Q: What does rVV10 give for Na3Li(SO4)2·6H2O in R3c?
A: The heat of formation is -1.43 eV/atom.

Q: What does hybrid DFT (HSE06) give for a (0001)-oriented ZnMg2LaP3 surface in P63/mmc (half a plane of ZnP termination above Mg, from the bulk band edges)?
A: The conduction band minimum below the vacuum level is 3.32 eV.

Q: What does mBJ give for ZnAuCuGeS4 in I-4?
A: The CBM effective mass is 0.23 m0.

Q: What does r2SCAN+SOC give for Bi2VZr3Hf3 in P-62m?
A: The orbital magnetic moment of vanadium with spins along [210] is -0.037 μ_B and the orbital moment μ_L of V for spins parallel to the c axis is -0.035 μ_B.

Task: estimate the DFT (r2SCAN) result for NaAcCd2O4 in I4/mmm.
Answer: hull distance 61 meV per atom, cohesion energy 4.23 eV/atom, ρ 7.63 g/cm3 and DFT+SOC formation energy -1.965 eV/atom

Task: estimate the r2SCAN+SOC result for CoZr4Ge in P4/mcc.
Answer: magnetocrystalline anisotropy K -0.65 MJ/m³ and E_MCA -0.47 meV per magnetic atom

Q: What does HSE06+BSE give for carbon dioxide phase III (-1.2% [100] uniaxial strain)?
A: The lowest direct exciton binding energy is 4.894 eV and the n_BSE(589 nm) is 1.505.
Measurements on unstrained CO2 (cubic) find a refractive index of 1.4 (at 589 nm, solid CO2).

Q: What does DFT (r2SCAN) give for Mn4YS8 in R-3m?
A: The calculated energy gap is 0.00 eV.

Q: What does r2SCAN+U give for KCr2SnO8 in P1?
A: The energy separation to the next valence band of the same spin is 1.89 eV.

Task: estimate the MACE-MPA-0 (machine-learned potential) result for MnGa2 in P4/mmm.
Answer: volume 16.5 Å3/atom

Q: What does DFT (r2SCAN) give for BaGeSi3O9 in P-6c2 (remark: signs depend on the cell's orientation)?
A: The piezoelectric polarisation per unit strain, e22 is 0.06 C m⁻².

Task: estimate the DFT (r2SCAN) result for a (110)-oriented Ir4Fe surface in I4/m (Fe termination above Ir and, on the other side, Ir termination above Ir and Ir).
Answer: surface energy γ̄ (mean of top and bottom surfaces) 3.01 J m⁻² and mean surface stress (f_xx + f_yy)/2 (tension positive) 2.0 N/m

Task: estimate the DFT (r2SCAN) result for Sc2GeAs in Cmcm.
Answer: r2SCAN square-wire resistivity ρ (w = 8 nm, T = 300 K, any SOC correction included) 38.2 micro-ohm cm, Drude momentum relaxation time of electrons at 300 K in r2SCAN, with any spin-orbit coupling correction included 16.6 fs, phonon-limited resistivity at 77 K from the Ziman formula (r2SCAN, including any spin-orbit correction) 4.61 micro-ohm cm, unscreened plasma frequency ω_p from the r²SCAN functional 2.92 eV, phonon-limited TCR at 300 K (r2SCAN, including any SOC correction) 0.373 % per K and resistivity anisotropy ρ_max/ρ_min (r2SCAN, with any spin-orbit correction) 2.34

Q: What does DFT (r2SCAN) give for hexagonal vanadium disilicide (-2.4% [11-20] uniaxial strain)?
A: The c-axis length is 6.343 Å, the ρ is 4.830 g/cm3, the nearest-neighbor distance averaged over all atoms is 2.470 Å, the minimum first-shell distance around Si is 2.461 Å, the maximum distance from Si to its first-shell neighbors is 2.662 Å and the mean transverse strain ε_trans is 0.332 %.
Measurements on unstrained VSi2 (CrSi2 type, P6222) find a density of 4.71 g/cm³ (X-ray density). Measurements on unstrained VSi2 (P6222) find a = 4.571, c = 6.372 Å.

Q: What does DFT (r2SCAN) give for NbSnScO6 in P42nm (T = 300 K)?
A: The intragranular κ_lat along the a axis (grain size 100 nm) is 7.8 W m-1 K-1, the b-axis lattice thermal conductivity of a single 100 nm grain is 7.8 W m-1 K-1 and the intragrain lattice thermal conductivity along c for a grain size of 100 nm is 6.9 W m-1 K-1.

Q: What does G0W0@r2SCAN give for YTlTeSe in R3m (start: r²SCAN)?
A: The minimum over k of E_c(k) − E_v(k) in r2SCAN-based G0W0 is 2.81 eV and the difference between the direct and fundamental band gaps (G0W0 from r2SCAN) is 0.95 eV.

Task: estimate the r2SCAN+U+rVV10 result for Mn5O9F in P1 (at 300 K).
Answer: 50% thermal conductivity accumulation frequency 95 cm^-1 and 90% thermal conductivity accumulation frequency 233 cm^-1

Q: What does r2SCAN's bands fitted to HSE06's (with spin-orbit coupling) give for Zn2OSe in I-42d?
A: The E_g of the adopted band structure in HSE06 with spin-orbit interaction is 1.74 eV.

Q: What does r2SCAN+U give for MnRb3O3 in P21/c (T = 300 K)?
A: The κ_ph ∥ a is 1.0 W m-1 K-1, the phonon thermal conductivity along b is 0.85 W m-1 K-1 and the c-axis lattice thermal conductivity is 1.2 W m-1 K-1.

Task: estimate the DFT (r2SCAN) result for Pt5PdHf2 in Pbam.
Answer: Hf-site V_zz -1.70 ×10²¹ V/m², Hf quadrupolar asymmetry parameter η_Q 0.30, unsigned quadrupole coupling constant (QCC) of Hf 139 MHz, Hf NQR frequency ν_NQR (highest line) 29.4 MHz, Pd-site V_zz -6.30 ×10²¹ V/m² and Pd quadrupolar asymmetry parameter η_Q 0.05

Task: estimate the HSEsol result for Sc2PdSb3 in P-4m2 (remark: doubtful).
Answer: density of states N(E) averaged over approximately E_F ± 0.2 eV 0.428 states/eV per atom

Task: estimate the DFT (r2SCAN) result for ZnHo2BaO5 in Pnma.
Answer: unsigned quadrupole coupling constant (QCC) of Zn 13.8 MHz and Zn NQR frequency ν_NQR (highest line) 4.12 MHz

Task: estimate the r2SCAN+rVV10 result for C3H10NBr in P21/m.
Answer: calculated energy gap 5.59 eV

Q: What does hybrid DFT (HSE06) give for ordered InP0.25Sb0.75 in R3m?
A: The Debye temperature from elastic constants is 221.8 K.

Task: estimate the DFT (r2SCAN) result for AuKO in I4/mmm.
Answer: conduction-band density-of-states effective mass 1.0 m0, conduction-band effective DOS at 300 K 2.7e+19 cm⁻³, energy separation between the two lowest conduction bands 0.90 eV, effective hole mass 5.2 m0, effective hole mass for density of states calculations 4.9 m0 and effective density of states in the valence band at 300 K 2.8e+20 cm⁻³

Task: estimate the r2SCAN with HSE06 band edges result for a Pb dopant on a Bi site (Pb_Bi) in VZn2BiO6 in P-1 (defect formation energy minimized over growth conditions).
Answer: defect formation energy at the valence band maximum (q = 0) 1.44 eV and defect formation energy at the valence band maximum (q = -1) 2.84 eV

Task: estimate the DFT (r2SCAN) result for Co3YbP2 in Pmmn.
Answer: volume 12.7 Å3/atom

Q: What does mBEEF give for C3HClTe3 in P21/c (pressure: 4 GPa)?
A: The calculated energy gap is 0.78 eV.

Task: estimate the SevenNet-l3i5 (machine-learned potential) result for Pb3WS4Se4 in R3m (remark: doubtful: it relaxed to a cell whose proportions differ from the given one's by over 8%).
Answer: volume 30.6 Å3/atom

Q: What does r2SCAN+rVV10 give for Zn2P2Se6 (zinc phosphorus triselenide) in R-3?
A: The CBM effective mass is 0.21 m0.

Task: estimate the r2SCAN+rVV10 result for Bi3Mg3Ca in R-3.
Answer: bismuth 6s occupation number per atom 1.9, occupied Bi 6s band center relative to the Fermi level -10.19 eV, bismuth 6p occupation number per atom 4.6 and occupied Bi 6p band center relative to the Fermi level -1.54 eV

Q: What does r2SCAN+rVV10 give for C14H18F2N6O6 in P-1?
A: The stiffness coefficient c44 is 10.9 GPa, the stiffness coefficient c55 is 14.8 GPa, the stiffness coefficient c66 is 20.2 GPa, the stiffness coefficient c14 is 5.6 GPa, the stiffness coefficient c15 is -3.9 GPa and the stiffness coefficient c16 is -17.8 GPa.